Au1 Nb1 Pd2 [Pmmn, #59] by DFT-r2SCAN → formation energy -0.35 eV per atom
Br1 I1 Ni1 Se6 [P1, #1] by r²SCAN+rVV10 → formation energy -0.19 eV per atom
Be1 Cd1 Hg2 Te4 [I-4, #82] by DFT-PBEsol → formation energy -0.24 eV per atom
Be4 Cd1 S2 Se3 [Imm2, #44] by DFT-PBEsol → formation energy -0.81 eV per atom
(C2H6)(CH4)(HCl)2(PBrF2) [P1, #1] by r²SCAN+rVV10 → formation energy -0.60 eV per atom
C14H10FNOS [P-1, #2] by r²SCAN+rVV10 → formation energy -0.12 eV per atom
Fe4SiGe3 [Im-3m] by rMS-RPBEl → formation energy -0.12 eV per atom
As2 Co1 Mo1 [P6_3/mmc, #194] by DFT-PBEsol → formation energy -0.34 eV per atom
Co1 Si2 Sn1 [P4/mbm, #127] by DFT-r2SCAN → formation energy 0.24 eV per atom
M′-type SmTaO4 by DFT-r2SCAN → formation energy -3.54 eV per atom
Cs1 I6 K2 Tl3 [Cm, #8] by DFT-PBEsol → formation energy -1.17 eV per atom
P3 Sc2 Y2 Zr1 [Ama2, #40] by r²SCAN+rVV10 → formation energy -1.32 eV per atom
Co6 Sn23 Y7 [P-3m1, #164] by DFT-r2SCAN → formation energy -0.36 eV per atom
Au1 Ga1 Hf1 [F-43m, #216] by RPA@r²SCAN → formation energy -0.46 eV per atom
Cu8 S12 Si3 Zr1 [P1, #1] by B3LYP → formation energy -0.69 eV per atom
μ-W6Co7 by DFT-r2SCAN → formation energy 0.10 eV per atom
Hg2 La1 [P6/mmm, #191] by DFT-r2SCAN → formation energy -0.58 eV per atom
Co3 F8 Zn1 [C222, #21] by r²SCAN+U → formation energy -2.34 eV per atom
F7 Sr1 Zn2 [Cmmm, #65] by DFT-r2SCAN → formation energy -2.75 eV per atom
Bi1 Ga1 Te1 [Cm, #8] by r²SCAN+rVV10 → formation energy -0.23 eV per atom
BaSrZn [P4/mmm] by PET-MAD-S 1.6 (machine-learned potential) → formation energy -0.13 eV per atom
Te5 Y2 [Cmcm, #63] by r²SCAN+rVV10 → formation energy -1.21 eV per atom
Au4 S3 Sr1 [P4/nmm, #129] by DFT-r2SCAN → formation energy -0.51 eV per atom
Y7Hf [Fm-3m] by DFT-r2SCAN → formation energy 0.15 eV per atom